DFT results

Compound, Symmetry, Method, Result
tetragonal potassium lithium selenide (KLiSe), P4/nmm, PET-OMAD-S (machine-learned potential), cell volume V 142.6 Å³; number of atoms in the cell 6; volume per atom 23.77 Å³
cubic W (wolfram), Im-3m, revPBE+D3, cell volume V 31.24 Å³; number of atoms in the cell 2
GeO2, Pbca, r2SCAN, cell volume V 231.8 Å³; number of formula units Z 8
monoclinic Li3Tb2SbS6, C2/m, r2SCAN, cell volume V 493.4 Å³; number of formula units Z 2